First-principles data

## monoclinic GdLiP4O12 (C2/c)
DFT (r2SCAN) results
band gap pressure coefficient: 84.0 meV/GPa
theoretical bandgap volume deformation potential αV: -4.90 eV
theoretical volume deformation potential of the minimum direct band gap: -4.75 eV
d ln μ/d ln V of the magnetic moment μ: 0.00
bulk modulus: 58.3 GPa

## triclinic Sn3Ca5S11 (P-1)
r2SCAN+rVV10 results
Sn–S nearest-neighbor distance: 2.34 Å
Ca–S nearest-neighbor distance: 2.73 Å

## Co2FeAl(100) (Fm-3m) deposited on zinc phosphide (001) (P4_2/nmc)
r2SCAN+rVV10 results
remark: this method failed a lab check: work of separation
interfacial work of separation: 2.98 J m⁻²

## trigonal Ba3OS2 (P-3m1), +2.4% [1-100] uniaxial strain, lateral dimensions fixed
DFT (r2SCAN) results
wavenumber of the lowest-lying optical phonon at the Brillouin zone centre (negative if imaginary): 26.89 1/cm